Ba3GeO (Pm-3m) was studied in PBEsol, where its unit cell volume (5 atoms) equals 149.3 Å³.
ordered ZnS0.5Se0.5 (#160) was studied in MACE-MPA-0 (machine-learned potential), where its cell volume (hexagonal axes, 12 atoms) equals 263.4 Å³ and its volume per atom equals 21.95 Å³.
Cs2BeH4 (Pnma) was studied in r2SCAN, where its volume of the unit cell equals 541.8 Å³ and its number of formula units Z equals 4.
Zn15MnGe16As24P8 (#1) was studied in r2SCAN, where its volume of the conventional unit cell (64 atoms) equals 1402 Å³.